Computed values

formula & space group & system & theory & B-site substitutional solution enthalpy of Bi [eV] & solution energy of Bi on the B site at saturation [eV] & ΔV per Bi-for-B substitution [Å^3] & binding energy between a vacancy and substitutional bismuth on the boron site [eV] \\
\hline
CoB & Pnma & dilute Bi solute & r2SCAN & 9.38 & 9.38 & 22.2 & 3.38 \\